{"compound": "WO3", "space_group": "Pm-3m", "method": "SevenNet-l3i5 (machine-learned potential)", "unit cell volume [Å³]": 57.62, "number of atoms in the cell": 4}
{"compound": "NiAuBi2", "space_group": "P-3m1", "method": "LDA", "volume of the unit cell (Z = 1) [Å³]": 85.20}
{"compound": "W2MoO9", "space_group": "P2", "method": "HSE", "unit cell volume (24 atoms) [Å³]": 342.7, "volume per atom [Å³]": 14.28}
{"compound": "RuPb", "space_group": "Pm-3m", "method": "sX-LDA", "cell volume V (2 atoms) [Å³]": 35.01}
{"compound": "Co", "space_group": "Fm-3m", "method": "GGA-PBE", "volume of the conventional unit cell [Å³]": 43.40, "number of atoms in the cell": 4}
{"compound": "Al4NPAs2", "space_group": "P-4m2", "method": "PET-OMAD-S (machine-learned potential)", "cell volume V [Å³]": 147.0, "number of atoms in the cell": 8}
{"compound": "indium pyrosilicate", "space_group": "C2/m", "method": "PET-OMAD-S (machine-learned potential)", "volume of the conventional unit cell (22 atoms) [Å³]": 265.1, "volume per atom [Å³]": 12.05}
{"compound": "FeCo3PtNi3", "space_group": "P4mm", "method": "PET-OMat-S (machine-learned potential)", "unit cell volume (Z = 1) [Å³]": 92.54}
{"compound": "WMoCAl", "space_group": "P3m1", "method": "LDA", "unit-cell volume (4 atoms) [Å³]": 50.61}
{"compound": "TaCoIr", "space_group": "Pmm2", "method": "r²SCAN", "unit cell volume (Z = 4) [Å³]": 168.1}
{"compound": "CuInSSe", "space_group": "I212121", "method": "B3PW91", "conventional cell volume [Å³]": 372.1, "number of atoms in the cell": 16}
{"compound": "Zn5Ag", "space_group": "P4/mmm", "method": "vdW-DF3-opt1", "volume of the unit cell (6 atoms) [Å³]": 86.31}